Calculated properties

Q: What does r2SCAN+D3(BJ)-ATM give for Cd4Zn4SeO7 (Cm) (close pair) (remark: doubtful: it includes the strain energy of another functional's geometry)?
A: The energy of the pair relative to the two isolated defects is -0.822 eV.

Q: What does r2SCAN+rVV10 give for melt-quenched amorphous silicon aluminum lanthanum oxide (Al/(Si+Al+La) = 0.36, La/(Si+Al+La) = 0.24) (remark: a learned potential made the glass)?
A: The phonon heat capacity C$_v$(500 K) in the harmonic approximation is 0.686 J/g·K and the phonon heat capacity C$_v$(600 K) in the harmonic approximation is 0.721 J/g·K.

Task: estimate the r²SCAN result for TiPdPt$_2$ (P4/mmm, No. 123).
Answer: unscreened free-carrier plasma energy ħω_p 2.66 eV, smallest principal Drude plasma energy ħω_p 2.61 eV, lowest plasmon frequency 21.88 eV, solar absorptance at zero transmittance 38 %, fraction of daylight transmitted by a 10-nm-thick film 8 % and hyperbolic bandwidth 0.00 eV

Q: What does r²SCAN give for hafnium diphosphide (Pnma, No. 62)?
A: The 5d-projected electron count per Hf site in the occupied bands is 3.1, the mean energy of the filled hafnium 5d states measured from the Fermi level is -4.19 eV, the 3p-projected electron count per P site in the occupied bands is 3.5 and the mean energy of the filled phosphorus 3p states measured from the Fermi level is -4.29 eV.

Task: estimate the r²SCAN result for K$_2$Pa$_2$O$_5$F$_2$ (I4/mmm, No. 139).
Answer: m$_e$* in the ab plane 8.8 m₀

Task: estimate the r2SCAN with HSE06 band edges result for Hf$_{\mathrm{Ba}}$ in Ba$_4$Hf$_3$O$_{10}$ (I4/mmm, No. 139) (site 4e at 0 0 0.3, in the growth that favours it most) (remark: further charges may be stable).
Answer: formation energy in the +2 charge state with the Fermi level at the valence band maximum -4.72 eV and formation energy in the 0 charge state with the Fermi level at the valence band maximum 4.34 eV

Task: estimate the r²SCAN result for Ba$_3$In$_2$O$_5$Se (P4/mmm, No. 123).
Answer: E$_{hull}$ 0.0 meV atom⁻¹, cohesive energy 4.85 eV per atom and crystallographic density D$_x$ 6.37 g/cm3

Task: estimate the r2SCAN+rVV10 result for Rb$_6$NbP$_4$ (P6$_3$mc, No. 186).
Answer: Nb 4d partial density of states at the Fermi level per eV per Nb atom 0.025 and P 3p partial density of states at the Fermi level per eV per P atom 2.51

Task: estimate the r2SCAN+rVV10 with HSE06 band edges result for Se on As's site in orpiment (As2S3) (P21/c) (site 4e at 0.1 0.31 0.23).
Answer: PL band width W(300 K) for hole capture by the -1 state 0.48 eV

Task: estimate the r²SCAN result for Ca2ZnAl3 (Cm).
Answer: unscreened free-carrier plasma energy ħω_p 3.72 eV, smallest principal Drude plasma energy ħω_p 3.31 eV, lowest plasmon frequency 12.64 eV, solar absorptance at zero transmittance 42 %, fraction of daylight transmitted by a 10-nm-thick film 17 % and hyperbolic bandwidth 0.00 eV

Task: estimate the PET-OMat-S (machine-learned potential) result for Al$_7$P$_4$Sb$_3$ (R3, No. 146) (-2% biaxial strain in the (11-20) plane).
Answer: mean atomic volume 23.7 Å^3/atom

Task: estimate the r²SCAN result for Mg$_3$HfZr$_2$N$_6$ (C2/m, No. 12).
Answer: centroid of the Mg-projected phonon DOS 283 cm-1, centroid of the Hf-projected phonon DOS 152 cm-1, centroid of the Zr-projected phonon DOS 218 cm-1 and centroid of the N-projected phonon DOS 493 cm-1

Q: What does HSE06 give for LuMoO$_4$Cl (P$\bar{1}$, No. 2)?
A: The formation energy is -2.53 eV per atom.

Task: estimate the r²SCAN result for Ca$_2$LuSe$_3$ (P$\bar{3}$m1, No. 164).
Answer: magnitude of C$_Q$(Lu) 5.70 MHz and Lu NQR frequency ν$_{NQR}$ (highest line) 1.22 MHz

Task: estimate the r²SCAN result for HfPdPt$_6$ (P4/mmm, No. 123).
Answer: density of states at the Fermi level 0.85 per eV per atom

Q: What does HSE06 with spin–orbit coupling give for a GaAs$_{0.0625}$Sb$_{0.9375}$/In$_{0.9375}$Ga$_{0.0625}$As heterostructure, strained to InAs (001)?
A: The conduction band offset E$_c$(In$_{0.9375}$Ga$_{0.0625}$As) − E$_c$(GaAs$_{0.0625}$Sb$_{0.9375}$) is -0.814 eV, the valence band offset E$_v$(GaAs$_{0.0625}$Sb$_{0.9375}$) − E$_v$(In$_{0.9375}$Ga$_{0.0625}$As) is 0.543 eV, the theoretical energy gap of GaAs$_{0.0625}$Sb$_{0.9375}$ is 0.548 eV and the theoretical energy gap of In$_{0.9375}$Ga$_{0.0625}$As is 0.277 eV.

Q: What does r²SCAN give for Sr$_3$Co$_2$WO$_9$ (C2/m, No. 12)?
A: The paramagnetic Curie temperature θ$_p$ is -360 K.

Task: estimate the r²SCAN result for KAlGe$_2$O$_6$ (C2/c, No. 15).
Answer: E$_{hull}$ 81 meV atom⁻¹, cohesive energy 5.13 eV per atom and crystallographic density D$_x$ 3.49 g/cm3

Task: estimate the r²SCAN result for Nb3Si2 (P4/mbm).
Answer: lattice parameter a 6.726 Å, cell parameter along the c axis 3.503 Å, crystallographic density D$_x$ 7.018 g/cm3, mean nearest-neighbour distance 2.534 Å, shortest bond length from Si to its first coordination sphere 2.420 Å and longest Si bond length in the first coordination shell 2.685 Å

Task: estimate the r²SCAN result for Sc$_2$Ni$_3$Zn$_2$ (R$\bar{3}$m, No. 166).
Answer: density of states at the Fermi level 0.49 per eV per atom

Task: estimate the r2SCAN with spin–orbit coupling result for Sn$_2$Sb$_2$Te$_4$S (P$\bar{3}$m1, No. 164) (remark: The undoped crystal's own electrons and holes change the coefficient by 10 μV/K or more up to 10¹⁸ per cm³ at 300 K, up to 10¹⁹ at 600 K and up to 10²⁰ at 900 K, and the second set's often at heavier doping and lower temperature too. Those values hang on the gap, and on giving electrons and holes the same relaxation time. r2SCAN usually makes a gap too narrow. HSE06 gives these bands a gap of 0.11 eV).
Answer: intrinsic S at 600 K 55 μV/K and intrinsic S at 900 K 51 μV/K

Task: estimate the r2SCAN+rVV10 result for Pnma MoO3(100) on R-3m SnSb2Te4(0001).
Answer: work of separation per unit area 0.359 J m-2, shortest nearest-neighbor distance across the interface 3.16 Å and interface dipole potential step ΔV 2.12 eV

Task: estimate the r2SCAN+rVV10 result for Ba$_2$OBrF (P3m1, No. 156).
Answer: E$_{hull}$ 15 meV atom⁻¹, cohesive energy 5.14 eV per atom and crystallographic density D$_x$ 4.97 g/cm3

Q: What does r2SCAN+U give for MgFeO$_3$ (R$\bar{3}$, No. 148)?
A: The averaged Mg self-IFC is 155 N/m, the averaged Fe self-IFC is 352 N/m and the averaged O self-IFC is 194 N/m.

Task: estimate the r²SCAN result for CaAu$_4$Al$_4$ (P4$_2$/nmc, No. 137).
Answer: N(E$_F$) including spin-orbit coupling 0.32 per eV per atom

Task: estimate the r²SCAN result for Ta$_2$NbMo$_5$ (C2/m, No. 12).
Answer: EPC constant λ 0.267 and electron mean free path (EMFP) at 300 K 16.90 nm

Task: estimate the r²SCAN result for Hg2Zn3STe4 (R3m) (on the lattice of Cd2Zn3STe4) (remark: doubtful: the gap is so narrow that the bands may be crossed or inverted).
Answer: theoretical electronic band gap 0.04 eV

Q: What does r²SCAN give for CsCl-type OsAl(100) (top layer a half layer of Al, then Os)?
A: The outward displacement of the outermost Al atoms relative to the slab centre is -0.34 Å.

Task: estimate the HSE06 result for BaFe$_3$(CO$_3$)$_4$ (R3, No. 146).
Answer: max. abs. magnetic moment per Fe atom (within atomic spheres) 3.48 μ_B

Q: What does LDA give for BiSAt (P2$_1$/m, No. 11)?
A: The aggregate shear-wave velocity V$_S$ is 1.019 km/s and the Debye temperature Θ$_D$ from the average sound velocity is 104.5 K.

Q: What does r2SCAN with spin–orbit coupling give for K$_2$InBiO (P2$_1$/m, No. 11)?
A: The valence-band spin-splitting energy is 0.00 meV, the VB spin-splitting coefficient α is 0.00 eV Å, the conduction-band spin splitting Δ$_c$ is 0.00 meV and the linear spin-splitting coefficient of the conduction band is 0.00 eV Å.

Q: What does r2SCAN+rVV10 give for C$_2$H$_6$Te$_2$ (C2/c, No. 15)?
A: The average QTAIM atomic volume of C is 12.3 Å^3, the average QTAIM atomic volume of H is 6.3 Å^3 and the average QTAIM atomic volume of Te is 38.1 Å^3.